{"compound": "Tm2Ni3In5", "space_group": "Cmc21", "method": "PBEsol+DMFT at 600 K with a fixed double counting", "remark": "4f levels left out", "magnetic ions' share of the states at the poorer edge of the gap by DMFT, taken as 0 if there is no gap or a wide band sets it [%]": 0.00, "electronic heat capacity coefficient by DMFT [mJ/(mol K²)]": 13.7}